First-principles data

| formula | space group | functional | result |
|---|---|---|---|
| Cu2HgSeSiTe3 | Cm | r2SCANh | cell volume V (Z = 2) 424.0 Å³ |
| Ni5Pt5V2 | C2/m | r²SCAN | unit cell volume 310.8 Å³; number of formula units Z 2; volume per atom 12.95 Å³ |
| PRhTe | Pbca | r²SCAN | volume of the unit cell 456.7 Å³; number of formula units Z 8 |
| Ca2U2O7 | P-1 | r2SCAN+U | unit cell volume 321.4 Å³; number of atoms in the cell 22; volume per atom 14.61 Å³ |
| Mo2NbPt | P4/mmm | GGA-PBEsol | unit cell volume (4 atoms) 62.68 Å³; volume per atom 15.67 Å³ |
| MgS6Sc2Ta | P-1 | r2SCAN+rVV10 | volume of the unit cell 404.2 Å³; number of formula units Z 2; volume per atom 20.21 Å³ |
| CaAlH4(BH4) | P-42m | r²SCAN | unit-cell volume (Z = 1) 136.2 Å³; volume per atom 12.38 Å³ |
| Pd3Pb | Pm-3m | GGA-PBEsol | volume of the unit cell (Z = 1) 65.84 Å³; volume per atom 16.46 Å³ |